DFT results

lead iron tantalate (Pb2FeTaO6) (Pmm2, orthorhombic) was studied in PET-OMat-S (machine-learned potential) (remark: not the ground state), where its cell volume V (Z = 1) equals 134.1 Å³.
Tl2In2SbTe3 (Imm2, orthorhombic) was studied in PET-OMat-S (machine-learned potential), where its cell volume V (16 atoms) equals 509.1 Å³.
Within PW91, BaHg2P2 (I4/mmm) is found to have a cell volume V of 243.2 Å³ and a number of atoms in the cell of 10.
Within GGA-PBEsol, Au4Ag7Sb (C2/m, monoclinic) is found to have a cell volume V of 417.1 Å³ and a number of atoms in the cell of 24.